Compound	Space group	Theory	Result
monoclinic Na2AlGaSi4O12	C2	PBE	cell volume V 427.0 Å³; number of formula units Z 2
rhombohedral ordered CdSe0.4Te0.6	R3m	PBEsol+D3	unit cell volume (hexagonal axes, 30 atoms) 911.6 Å³